formula; symmetry; case; theory; result
InSiPo; R-3m; -; r2SCAN+rVV10; total DOS at the Fermi energy calculated with SOC 0.007 per eV per atom
palladium(II) selenate; C2/c; N_O, frac. coords [0.02, 0.23, 0.08], Wyckoff symbol 8f; r2SCAN with HSE06 band edges; "donor level (1+/0) above E_v 0.97 eV; donor level (1+/0) below E_c 2.33 eV; acceptor level (0/1-) above E_v 2.37 eV; acceptor level (0/1-) below E_c 0.93 eV"